Computed values

We ran r²SCAN+rVV10 on gallium aluminum antimonide (GaAlSb2) (I-42d) and found that its unit cell volume is 461.1 Å³ and its number of atoms in the cell is 16.
When magnesium zinc arsenide (Mg2ZnAs2) (P3m1) is calculated with HSE06, the unit cell volume is 100.9 Å³, the number of atoms in the cell is 5 and the volume per atom is 20.17 Å³.
We ran mBEEF on NiCu2Ag2 (Cm) and found that its unit cell volume is 135.1 Å³ and its number of atoms in the cell is 10.
We ran r²SCAN on CsTlInNbTe4 (I222) and found that its unit cell volume (16 atoms) is 640.7 Å³ and its volume per atom is 40.04 Å³.
We ran r²SCAN+rVV10 on boron nitride (P-6m2) and found that its unit cell volume (4 atoms) is 34.96 Å³ and its volume per atom is 8.741 Å³.
When B3AlNP3 (Amm2) is calculated with GFN1-xTB (tight binding), the unit cell volume is 195.5 Å³, the number of formula units Z is 2 and the volume per atom is 12.22 Å³.
We ran PET-OMat-S (machine-learned potential) on Ru4Co4Si3Ge (Pm) and found that its unit cell volume is 147.1 Å³, its number of formula units Z is 1 and its volume per atom is 12.26 Å³.
We ran PET-OMAD-S (machine-learned potential) on ZnSnN2 (Pca21) and found that its unit cell volume is 216.4 Å³ and its number of atoms in the cell is 16.
We ran r²SCAN on yttrium palladium germanide (Y3Pd4Ge4) (Immm) and found that its unit cell volume is 425.9 Å³, its number of atoms in the cell is 22 and its volume per atom is 19.36 Å³.
When stannous fluoroborate (C2/m) is calculated with r²SCAN+rVV10, the unit cell volume (22 atoms) is 255.4 Å³.
We ran HSE06 on cesium potassium iodide (Cs2KI3) (P-3m1) and found that its unit cell volume is 328.1 Å³ and its number of formula units Z is 1.
We ran r²SCAN on erbium nickel boride (ErNi2B) (P6222) and found that its unit cell volume (12 atoms) is 156.4 Å³.
We ran GGA-PBE on Hf2TaTiN4 (Cmmm) and found that its unit cell volume is 175.8 Å³, its number of atoms in the cell is 16 and its volume per atom is 10.98 Å³.
When iron copper bismuth antimonide (Fe2Cu9Bi2Sb) (Amm2) is calculated with GGA-PBE, the unit cell volume is 437.6 Å³, the number of formula units Z is 2 and the volume per atom is 15.63 Å³.
When Y4Bi2PSe (P2/m) is calculated with r²SCAN+rVV10, the unit cell volume (Z = 1) is 215.4 Å³.
When NaCl-type silver iodide is calculated with PET-MAD-S 1.6 (machine-learned potential), the unit cell volume (Z = 4) is 233.6 Å³.
We ran LDA on sulphur dioxide (Aea2) and found that its unit cell volume (12 atoms) is 180.3 Å³ and its volume per atom is 15.02 Å³.
When ZnBe4Se5 (I-4m2) is calculated with r²SCAN, the unit cell volume (20 atoms) is 364.8 Å³.
We ran r²SCAN on K3TmSi2O7 (P63/mcm) and found that its unit cell volume (Z = 6) is 1179 Å³ and its volume per atom is 15.11 Å³.
We ran HSE06 on Ba2Zn2SiPb (P-6m2) and found that its unit cell volume (6 atoms) is 181.5 Å³.
When BaZnAsI (Pmm2) is calculated with GGA-PBEsol, the unit cell volume (Z = 1) is 150.9 Å³ and the volume per atom is 37.73 Å³.
When GaAlNAs (R3m) is calculated with BEEF-vdW, the unit cell volume (hexagonal axes) is 409.6 Å³ and the number of atoms in the cell is 24.
We ran r²SCAN+rVV10 on HfTi2Au2NiAl3 (Amm2) and found that its unit cell volume is 291.7 Å³ and its number of formula units Z is 2.
When actinium copper manganese oxide (Ac3CuMn2O9) (P-3m1) is calculated with r²SCAN+U, the unit cell volume (Z = 1) is 183.9 Å³ and the volume per atom is 12.26 Å³.
When magnesium nitride (R-3c) is calculated with LDA, the unit cell volume (hexagonal axes, Z = 6) is 357.2 Å³.
We ran r²SCAN on PdCo3Au3In5 intermetallic (P3m1) and found that its unit cell volume (Z = 1) is 232.1 Å³.
We ran PBE+D3(BJ) on W3MoSe4S4 (Pm) and found that its unit cell volume is 223.5 Å³, its number of formula units Z is 1 and its volume per atom is 18.63 Å³.
We ran r²SCAN on lithium nickel zinc hydride (LiNi2ZnH6) (R3) and found that its unit cell volume (hexagonal axes, 30 atoms) is 206.4 Å³.
When TlGaSi2O6 (P1) is calculated with r²SCAN, the unit cell volume (20 atoms) is 308.8 Å³ and the volume per atom is 15.44 Å³.
We ran r²SCAN on AuI (F-43m) (remark: doubtful) and found that its unit cell volume is 269.0 Å³, its number of formula units Z is 4 and its volume per atom is 33.62 Å³.
We ran r²SCAN on Mg4Sb2S (I-4m2) and found that its unit cell volume is 373.8 Å³ and its number of formula units Z is 2.
We ran r²SCAN+rVV10 on cesium sodium cerium bromide (CsNa2CeBr8) (P2/m) and found that its unit cell volume is 426.2 Å³, its number of atoms in the cell is 12 and its volume per atom is 35.52 Å³.